La2Pt2CuAuZn4 (P21/m, #11), m/n superlattice, m = 2, n = 2; r2SCAN; average bond length from Au to its 4 closest atoms: 2.585 angstrom; average bond length from Cu to its 4 closest atoms: 2.500 angstrom